Calculated properties

Q: What does AMSET without the carriers' screening of phonons (r²SCAN's bands fitted to HSE06's, with spin-orbit coupling) give for rhombohedral CCdN₂ (space group R3̄m)?
A: The μh (AMSET, 900 K) is 2 cm² V⁻¹ s⁻¹, the AMSET power factor S²σ at optimal hole doping at 900 K is 15.5 μW/(cm K²), the S (AMSET, p = 10¹⁹ cm⁻³, T = 900 K) is 617 μV K⁻¹, the p-type zT_max at 900 K for an assumed κ_lat is 0.96, the AMSET hole mobility along the second-best axis at 900 K is 2 cm² V⁻¹ s⁻¹ and the 1/τ_POP (holes, pure crystal, 900 K) is 918.2 per ps.